First-principles data

Formula; Symmetry; System; Method; QP gap E_g from r2SCAN-based G0W0 [eV]; Spin-conserving E_g^dir (G0W0/r²SCAN) [eV]; CBM spin splitting (G0W0, r²SCAN starting point) [eV]; VBM spin splitting from G0W0 with an r2SCAN starting point [eV]
NiV2Te2O10; P-1; start: r²SCAN; G0W0 from r2SCAN; 2.98; 2.98; 0.00; 0.00